Computed values

| compound | space group | functional | absorption threshold for vertical transitions at α = 1 μm⁻¹ [eV] | calculated offset of the absorption onset above the band gap [eV] | absorption threshold for vertical transitions at α = 10 μm⁻¹ [eV] | α at 589 nm (direct transitions only) [per μm] | photovoltaic efficiency limit of a 0.5 μm film from direct optical transitions [%] |
|---|---|---|---|---|---|---|---|
| orthorhombic Rb<sub>2</sub>NaCaBr<sub>5</sub> | Cmc2<sub>1</sub>, No. 36 | r²SCAN+rVV10 shifted to the HSE06 gap | 5.43 | 0.08 | 6.35 | 0.00 | 0.0 |
| triclinic KMn(SO<sub>4</sub>)<sub>2</sub> | P-1, No. 2 | r²SCAN+U shifted to the HSE06 gap | 3.01 | 0.19 | 3.92 | 0.00 | 4.1 |
| orthorhombic ReO<sub>2</sub>Cl<sub>3</sub> | Pnnm, No. 58 | r²SCAN+rVV10 shifted to the HSE06 gap | 3.12 | 0.01 | 3.26 | 0.00 | 3.3 |
| rhombohedral BaSrCr<sub>2</sub>O<sub>8</sub> | R-3, No. 148 | r²SCAN shifted to the HSE06 gap | 4.61 | 0.01 | 4.63 | 0.00 | 0.0 |
| triclinic C<sub>9</sub>H<sub>9</sub>NO<sub>3</sub>S | P-1, No. 2 | r²SCAN+rVV10 shifted to the HSE06 gap | 3.45 | 0.02 | 3.47 | 0.00 | 1.5 |
| tetragonal Ag<sub>5</sub>GaCl<sub>8</sub> | I-4, No. 82 | r²SCAN+rVV10 shifted to the HSE06 gap | 3.20 | 0.17 | 4.38 | 0.00 | 2.8 |
| monoclinic BaLaO<sub>2</sub>I | P2<sub>1</sub>/m, No. 11 | r²SCAN+rVV10 shifted to the HSE06 gap | 5.08 | 0.23 | 5.62 | 0.00 | 0.0 |
| rhombohedral Mn<sub>2</sub>CrTaO<sub>6</sub> | R3, No. 146 | r²SCAN+U shifted to the HSE06 gap | 3.93 | 0.09 | 4.28 | 0.00 | 0.1 |
| monoclinic NaV<sub>2</sub>O<sub>6</sub>H | C2/c, No. 15 | r²SCAN shifted to the HSE06 gap | 4.69 | 0.10 | 4.76 | 0.00 | 0.0 |
| Na2CaFeCl6 | P1 | r²SCAN+U shifted to the HSE06 gap | 5.28 | 1.30 | 5.52 | 0.00 | 0.0 |
| trigonal KTl<sub>3</sub>Cr<sub>2</sub>O<sub>8</sub> | P-3m1, No. 164 | r²SCAN shifted to the HSE06 gap | 3.48 | 0.15 | 3.67 | 0.00 | 1.3 |
| manganese carbonate (MnCO₃) | P2/c | r²SCAN+U shifted to the HSE06 gap | 5.39 | 0.12 | 5.69 | 0.00 | 0.0 |